First-principles data

Task: estimate the DFT (PBEsol) result for a neutral Pd vacancy in Ca2RhPdN [P4/mmm] (40-atom cell, from the pure elements).
Answer: energy of formation 0.4 eV

Q: What does r2SCAN+U give for Cu3GeF8 [C222, #21]?
A: The total magnetic moment per atom is 0.1 μB/atom.